{"compound": "LaPtAlO6", "space_group": "P312", "method": "MACE-MPA-0 (machine-learned potential)", "volume of the conventional unit cell (9 atoms) [Å³]": 118.6}